Simulation summary

r2SCAN, against HSE06's band edges gives Li on Be's site in NaAgBeGeO4 (space group Pc) a defect's acceptor level, above the valence-band top of 1.41 eV and a defect's deepest level, from the nearer band edge of 1.41 eV.
r2SCAN+rVV10 gives non-crystalline SiC<sub>0.262</sub>N<sub>0.277</sub> (ρ = 2.502 g/cm³) (remark: a learned potential made the glass; this method failed its lab check; its conductivities tend to be low) a Allen-Feldman thermal conductivity (100 K) of 0.427 W/(m K), a Allen-Feldman thermal conductivity (150 K) of 0.619 W/(m K), a Allen-Feldman thermal conductivity (200 K) of 0.741 W/(m K), a Allen-Feldman thermal conductivity (250 K) of 0.819 W/(m K), a Allen-Feldman thermal conductivity (400 K) of 0.930 W/(m K) and a Allen-Feldman thermal conductivity (500 K) of 0.963 W/(m K).
HSE06 predicts that titania(B) has a calculated smallest direct gap of 4.548 eV. Experimentally, TiO2 (anatase, I41/amd) has a smallest direct gap of 3.5 eV.
r2SCAN predicts that KSnO<sub>2</sub> (space group P-1, no. 2) has a volume of 17.6 Å³/atom.
r2SCAN+U gives Al<sub>2</sub>V<sub>4</sub>O<sub>9</sub> (space group C2/c, no. 15) an energy above hull of 30 meV/atom and a density of 4.63 g/cm³.
HSE06 gives a (1 0 0)-oriented BiSbO<sub>3</sub> surface (space group Pnnm, no. 58) (Bi termination above Sb, from the bulk band edges) a surface ionization energy of 5.43 eV.
r2SCAN+rVV10 predicts that InHfZn (space group I4mm) has a resistivity times mean free path, ρλ (in the basal plane) of 10.18 10⁻¹⁶ Ω m² and a resistivity times mean free path, ρλ (along c) of 28.25 10⁻¹⁶ Ω m².
r2SCAN gives ScOsO4 (space group I41md) a net magnetic moment of 0.00 μB/atom.
r2SCAN predicts that SrLaIn (space group P3m1, no. 156) has an absorption of a small sphere in water (400 to 700 nm) of 23 μm²/μm³ and an absorption of a small sphere in water (700 to 1350 nm) of 5.7 μm²/μm³.
r2SCAN+rVV10 shifted to the HSE06 gap gives C<sub>2</sub>H<sub>15</sub>MgNO<sub>11</sub>S (space group P-1, no. 2) a refractive index at long wavelengths of 1.53, an electronic permittivity of 2.33, a refractive index at 589 nm of 1.53, a birefringence at long wavelengths of 0.068, a birefringence at 589 nm of 0.071 and a Abbe number of 81.
r2SCAN with spin–orbit coupling predicts that Y(OH)<sub>2</sub>I (space group P2<sub>1</sub>/m, no. 11) has a valence spin splitting of 0.00 meV, a valence spin splitting coefficient α of 0.00 eV Å, a conduction spin splitting of 0.00 meV and a conduction spin splitting coefficient α of 0.00 eV Å.
AM05 gives Mo<sub>2</sub>IrRh (space group P4/mmm, no. 123) a volume of 14.3 Å³/atom.